Simulation summary

Ge2TaO6 (space group C2) by r2SCAN -> cell volume V 1905 Å³, number of formula units Z 16
Pt5GaBi (space group P4/mmm) by r2SCAN -> cell volume V 122.2 Å³, number of atoms in the cell 7, volume per atom 17.46 Å³
Zr2PdCu (space group P4/mmm) by EAM (force field) (remark: doubtful: it relaxed to a cell whose proportions differ from the given one's by over 8%) -> cell volume V (4 atoms) 72.08 Å³, volume per atom 18.02 Å³
GdSnN (space group P4/nmm) by HSE06 -> cell volume V 137.9 Å³, number of formula units Z 2